Simulation summary

At the PET-OMat-S (machine-learned potential) level, TaVMoIr (F-43m, No. 216) shows a conventional cell volume of 246.1 Å³, a number of atoms in the cell of 16 and a volume per atom of 15.38 Å³. According to MACE-MPA-0 (machine-learned potential), MnSn (P6/mmm) has a conventional cell volume of 114.5 Å³ and a number of formula units Z of 3.